DFT results

crystal & space group & system & functional & remark & result \\
\hline
Li2Te(110) (Fm-3m)/HfO2(110) (Pca2_1) interface & - & - & r2SCAN+rVV10 with HSE06 band edges & - & valence offset (film less substrate) 3.07 eV; conduction offset (film less substrate) -0.05 eV \\
In3GaSbAs3 & Amm2 & +1.2% biaxial strain in the (100) plane & SevenNet-0 (machine-learned potential) & - & lowest optical phonon at the zone centre (negative if imaginary) 45.97 cm⁻¹ \\
CuAuSn & I4/mmm & - & hybrid DFT (HSE06) & doubtful: it includes the strain energy of another functional's geometry & formation energy -0.10 eV/atom \\
rhombohedral SrPdNiZn & #160 & (11-20) surface, film thickness 6.4 Å & DFT (r2SCAN) & - & surface energy 1.12 J/m2 \\
tetragonal ScPdAg & #107 & - & DFT-PBEsol & - & computed band gap 0.00 eV \\
tetragonal WFe2Pt3 & #123 & - & DFT (r2SCAN) & - & states at the Fermi level 0.47 per eV per atom \\
amorphous Ta-Hf-O (cation ratio Ta:Hf = 57:43) & - & - & DFT (r2SCAN) & a learned potential made the glass & static dielectric constant 17.106 \\
Ti0.975Ce0.025O2 & Pbca & random alloy & DFT (r2SCAN) & - & formation energy -3.32 eV/atom \\
orthorhombic BaLa2Ti3O10 & #63 & - & DFT (r2SCAN) & - & energy above hull 0.0 meV/atom; cohesive energy 6.84 eV/atom; density 5.60 g/cm³ \\
monoclinic Na3Bi2MnS6 & #12 & - & r2SCAN shifted to the HSE06 gap & - & refractive index at long wavelengths 3.03; electronic permittivity 9.19; refractive index at 589 nm 3.09; birefringence at long wavelengths 0.420; birefringence at 589 nm 0.596; onset of direct absorption at 1 per μm 0.62 eV \\
rhombohedral CaLa2P & #166 & (11-20) surface, film thickness 8.0 Å & r2SCAN+SOC & - & work function 2.73 eV \\
hexagonal YInCO & #186 & - & hybrid DFT (HSE06) & - & density 6.193 g/cm³; mean distance to the nearest neighbour 2.219 Å; lattice constant a 3.589 Å; lattice constant c 11.14 Å; mean distance from In to its 4 nearest neighbours 2.235 Å \\
Nb2WMo3 & Cmmm & neutral Nb-on-W antisite, 36-atom cell, from the pure elements & hybrid DFT (HSE06) & doubtful: it includes the strain energy of another functional's geometry & formation energy -0.20 eV \\
monoclinic Cu2MgSiTeSe3 & #8 & T = 600 K & DFT (r2SCAN) & - & median free path (heat carriers) 59 nm; median speed (heat carriers) 2.2 km/s; median lifetime (heat carriers) 19 ps \\
orthorhombic Ba4Ti3O10 & #42 & - & DFT (r2SCAN) & - & powder d 8.31 pm/V; largest d with pump and harmonic polarised alike 12.9 pm/V; Miller ratio 0.131 pm/V \\
YMoGe3 & P63/mmc & - & DFT (r2SCAN) & - & permittivity at 633 nm (ε1) 15; permittivity at 633 nm (ε2) 18 \\